Calculated properties

formula & symmetry & functional & unit cell volume [Å³] & number of atoms in the cell \\
\hline
Pd2Au5Hg2 & C2/m & SOGGA & 303.1 & 18 \\
Sr$_{4}$Ga$_{3}$Si & Pmm2, No. 25 & optPBE-vdW & 244.7 & 8 \\